PBEsol run on Cd2S2Se3Zn3 in Imm2, uniaxial [010] strain of -1.5% finished: lowest ω_opt(Γ) (< 0 if imaginary) = 33.12 cm-1
SOGGA run on LaNi2Si in Pmmn finished: lowest ω_opt(Γ) (< 0 if imaginary) = 73.05 cm-1
PBEsol run on HfO3Ra in Pm-3m finished: lowest ω_opt(Γ) (< 0 if imaginary) = 107.8 cm-1, average high-frequency dielectric constant = 4.840, long-wavelength index of refraction (isotropic average) = 2.200, optical birefringence (extraordinary minus ordinary) = 0.000
r²SCAN run on AuMgSb in F-43m, +1% (001) biaxial strain finished: lowest ω_opt(Γ) (< 0 if imaginary) = 116.7 cm-1